Computed values

tetragonal SrFeRhSi2 (I-4m2) | r²SCAN | plasma frequency: 2.24 eV | rms Fermi velocity: 2.98 ×10⁵ m/s | resistivity times mean free path: 30.4 ×10⁻¹⁶ Ω m² | lowest plasma frequency: 1.89 eV | highest plasma frequency: 2.40 eV | resistivity times mean free path along best axis: 26.7 ×10⁻¹⁶ Ω m²
tetragonal C9H3DyO6 (P4322) | r²SCAN+rVV10 (remark: 4f levels left out) | calculated band gap: 3.97 eV
tetragonal PtIrO4 (I41md) | r²SCAN | magnetic moment: 0.00 μB per atom
tetragonal CsBe4P3 (P4/mmm) | GGA-PBEsol | formation energy: -0.39 eV per atom
α-V2O5 | GGA-PBEsol | lowest optical phonon at the zone centre (negative if imaginary): 63.02 cm⁻¹ | mean lattice thermal conductivity at 300 K: 5.258 W/(m K) | mean lattice thermal conductivity at 300 K with a single isotope of each element: 5.264 W/(m K); vs experimental value: thermal conductivity 4.4 W/(m K) (298 K)
monoclinic Li4NiRuO6 (C2) | r²SCAN+SOC | orbital moments (spins along [0.51 0 1], Ni): 0.048 μB | orbital moments (spins along [0.51 0 1], Ru): -0.016 μB | orbital moments (spins along b, Ni): 0.051 μB | orbital moments (spins along b, Ru): -0.013 μB
Ti4Pd3Cu4 (Immm) | r²SCAN | electrons per atom (filled shells, Ti 3d): 2.9 | band centre from the Fermi level (filled shells, Ti 3d): -2.02 eV | electrons per atom (filled shells, Pd 4d): 9.2 | band centre from the Fermi level (filled shells, Pd 4d): -3.90 eV | electrons per atom (filled shells, Cu 3d): 9.7 | band centre from the Fermi level (filled shells, Cu 3d): -3.38 eV
monoclinic Ca3Pd4Sn7 (C2/m) | r²SCAN | resistivity times mean free path along worst axis: 27.7 ×10⁻¹⁶ Ω m²
tetragonal Al5As4Sb (I-4m2) | PET-OMat-S (machine-learned potential) | formation energy: -0.40 eV per atom
monoclinic C8H18S2Te (C2/c) | r²SCAN+rVV10 | electrons per atom (filled shells, Te 5p): 3.8 | band centre from the valence band top (filled shells, Te 5p): -1.90 eV | electrons per atom (filled shells, S 3p): 4.3 | band centre from the valence band top (filled shells, S 3p): -2.16 eV
orthorhombic NiRh5Pt6 (Immm) | r²SCAN | nearest neighbours (Ni–Pt): 2.69 Å | nearest neighbours (Rh–Pt): 2.69 Å | nearest neighbours (Rh–Rh): 2.71 Å
In0.1875Ga0.8125N/GaN on GaN(0001) | HSE06+SOC | calculated second layer's gap: 3.22 eV
monoclinic Be2HgZnSe4 (010) (Cm), d_slab = 5.8 Å | HISS+SOC | calculated band gap: 3.07 eV
monoclinic Ga4Al2N4SbP (Cm) | PET-OMat-S (machine-learned potential) | lowest optical phonon at the zone centre (negative if imaginary): 39.51 cm⁻¹
orthorhombic CaAuGa2Al (Imm2) | r²SCAN | states at the Fermi level: 0.32 per eV per atom
orthorhombic SrPtIn2 (Cmcm) | r²SCAN | phonon energy below which half of the resistivity at 77 K lies: 9.4 meV
trigonal GdCrTeO6 (P-31c) | r²SCAN+U | electron mass (in the ab plane): 1.4 m_e | electron mass (along c): 1.8 m_e
tetragonal GeSe (I4/m) | r²SCAN+rVV10 shifted to the HSE06 gap | refractive index at long wavelengths: 3.03 | electronic permittivity: 9.19 | refractive index at 589 nm: 3.73 | birefringence at long wavelengths: 0.207 | birefringence at 589 nm: 0.610 | onset of direct absorption at 1 per μm: 1.82 eV; vs experimental value: GeSe (Pnma): refractive index 4.25 (at 589 nm)
rhombohedral BaSrCuZn (R3m) | r²SCAN+rVV10 | field gradient Vzz (Zn): 5.49 ×10²¹ V/m² | field gradient's asymmetry (Zn): 0.00 | quadrupole coupling size (Zn): 16.2 MHz | highest NQR line (Zn): 4.86 MHz
orthorhombic Ca2MgSe3 (Immm) | LAK (remark: doubtful: it includes the strain energy of another functional's geometry) | formation energy: -1.88 eV per atom
monoclinic CsBaNbO4 (P21/m) | HSE | calculated band gap: 5.92 eV
rhombohedral Ag2NiO2 (R-3m), N_O defect, dopant: N, 25% | WC | density of states within about 0.4 eV of the Fermi level: 0.335 states/eV per atom | spin polarisation near the Fermi level: 25.64 % | net spin moment of the cell: 0.464 μB | largest spin moment on one atom: 0.347 μB
tetragonal MnNi2Pt (I-4m2) | r²SCAN | nearest neighbours (Mn–Ni): 2.60 Å | nearest neighbours (Ni–Pt): 2.60 Å
monoclinic In3SiCN3 (Pm) | PBEsol on HSE06 bands+SOC | electron mobility at 300 K (mean over directions): 1119 cm²/(V s) | hole mobility at 300 K (mean over directions): 103.5 cm²/(V s)